Q: What does r2SCAN give for ZnSn2F6 (space group P21/c) (at 300 K)?
A: The lattice thermal conductivity along the a axis within a single 100 nm grain is 1.1 W/mK, the lattice contribution to the thermal conductivity along b within one grain of size 100 nm is 0.63 W/mK and the intragranular κ$_{lat}$ along the c axis (grain size 100 nm) is 0.66 W/mK.

Q: What does r2SCAN give for orthorhombic BaSc$_{2}$S$_{4}$ (space group Pnma, no. 62) (at T = 300 K)?
A: The lattice thermal conductivity along the a axis within a single 100 nm grain is 1.7 W/mK, the lattice contribution to the thermal conductivity along b within one grain of size 100 nm is 4.0 W/mK and the intragranular κ$_{lat}$ along the c axis (grain size 100 nm) is 1.5 W/mK.

Task: estimate the r2SCAN+rVV10 result for tetragonal AgScTe$_{2}$ (space group P$\bar{4}$2$_{1}$m, no. 113) (at T = 300 K).
Answer: lattice thermal conductivity along the a axis within a single 100 nm grain 0.98 W/mK, lattice contribution to the thermal conductivity along b within one grain of size 100 nm 0.98 W/mK and intragranular κ$_{lat}$ along the c axis (grain size 100 nm) 0.79 W/mK

Task: estimate the r2SCAN result for tetragonal La$_{2}$PdO$_{4}$ (space group P4/ncc, no. 130) (at T = 300 K).
Answer: lattice thermal conductivity along the a axis within a single 100 nm grain 4.0 W/mK, lattice contribution to the thermal conductivity along b within one grain of size 100 nm 4.0 W/mK and intragranular κ$_{lat}$ along the c axis (grain size 100 nm) 4.5 W/mK

Q: What does r2SCAN give for orthorhombic LaMg$_{2}$VN$_{4}$ (space group Pmn2$_{1}$, no. 31) (at T = 600 K)?
A: The lattice thermal conductivity along the a axis within a single 100 nm grain is 3.5 W/mK, the lattice contribution to the thermal conductivity along b within one grain of size 100 nm is 1.9 W/mK and the intragranular κ$_{lat}$ along the c axis (grain size 100 nm) is 2.8 W/mK.

Q: What does r2SCAN+rVV10 give for tetragonal Ga$_{2}$SbP (space group P$\bar{4}$m2, no. 115) (at T = 300 K)?
A: The lattice thermal conductivity along the a axis within a single 100 nm grain is 11 W/mK, the lattice contribution to the thermal conductivity along b within one grain of size 100 nm is 11 W/mK and the intragranular κ$_{lat}$ along the c axis (grain size 100 nm) is 8.2 W/mK.

Task: estimate the r2SCAN result for Sr3Si2B6O16 (space group P-1) (at 600 K).
Answer: lattice thermal conductivity along the a axis within a single 100 nm grain 2.7 W/mK, lattice contribution to the thermal conductivity along b within one grain of size 100 nm 1.6 W/mK and intragranular κ$_{lat}$ along the c axis (grain size 100 nm) 3.1 W/mK

Q: What does r2SCAN give for tetragonal Ti$_{2}$Pt$_{2}$InSb (space group I$\bar{4}$2d, no. 122) (at T = 600 K)?
A: The lattice thermal conductivity along the a axis within a single 100 nm grain is 3.8 W/mK, the lattice contribution to the thermal conductivity along b within one grain of size 100 nm is 3.8 W/mK and the intragranular κ$_{lat}$ along the c axis (grain size 100 nm) is 3.7 W/mK.